Formula, Symmetry, System, Theory, Calculated band gap [eV], lab value
triclinic CuMn2Zn9, P-1, -, r2SCAN, 0.0, -
monoclinic Cu2SnSr2, C2/c, -, r2SCAN, 0.0, -
PdPaI6, C2/m, -, HSE06, 1.3, -
orthorhombic GaO, Imm2, -, r2SCAN+rVV10, 2.2, -
cubic Mg3N2, Ia-3, -, HSE06, 2.8, band gap = 2.8 eV (anti-bixbyite)
Gd2S3-type O3Y2, Pnma, pressure: 7.5 GPa, r2SCAN, 3.2, O3Y2 (Ia-3) at ambient pressure: band gap = 5.6 eV (approximate)
cubic BaPdSr, F-43m, -, HSE06, 0.0, -
monoclinic AlO4P, P21, (001) in-plane biaxial strain of +2.4%, HSE06, 7.2, unstrained AlO4P (phase not stated): optical gap = 8.1 eV
Y6CuSe3S2, C2/m, -, HISS, 0.0, -
orthorhombic CrF8Na2Tl, Cmmm, -, r2SCAN+U, 1.8, -
hexagonal S2Te2TiW, P-6m2, -, LDA, 0.0, -
tetragonal H4KMgRb, I4mm, pressure: 10 GPa, PBEsol, 3.6, -
cubic F3PdTl, Pm-3m, -, MS0, 0.0, -
monoclinic Ac2InMnO6, C2/m, -, HSE06, 2.3, -
tetragonal Ni7Sb2Sn, I4/mmm, -, r2SCAN, 0.0, -
CdSiF6, R-3, +1% biaxial strain in the (10-10) plane, LDA, 4.8, -
V2O5, Pnma, -, r2SCAN+rVV10, 2.3, V2O5 (Pmmn): band gap = 2.34 eV
AgGa0.875In0.125Se2, I-42d, random alloy, HSE06, 1.4, -
CoBr2·2H2O, C2/m, -, HSE06, 4.0, -
orthorhombic ClCuHgSe, Pbam, -, r2SCAN, 0.7, -
triclinic Ir2O5Si, P-1, -, HSE06, 2.5, -
orthorhombic Cl3OP, Pmn21, pressure: 4.5 GPa, r2SCAN+D3(BJ), 5.1, -
triclinic Bi4Fe5LaO15, P1, -, HSE06, 3.3, -
tetragonal FFeO, I41/a, -, HSE06, 3.7, -